Computed values

YPtP [P-6m2, #187]
functional: linear response in PBEsol
electron-phonon coupling constant λ: 0.46

TbSc4S5 [P6_3/mmc, #194]
functional: linear response in r2SCAN
electron-phonon coupling constant λ: 0.40